Compound & Symmetry & Case & Functional & Average volume per atom [A^3/atom] \\
\hline
YScIn$_{2}$N$_{4}$ & P2/m & -1.2% biaxial strain parallel to (001) & TM & 12.6 \\
In$_{3}$Ga$_{3}$PAs$_{5}$ & R3 & -1% [0001] uniaxial strain & DFT-PBEsol & 24.8 \\
calcium sulphite & P2$_{1}$/m & - & DFT-r2SCAN & 12.5 \\
TiAg$_{4}$ & I4/m & - & DFT-r2SCAN & 16.8 \\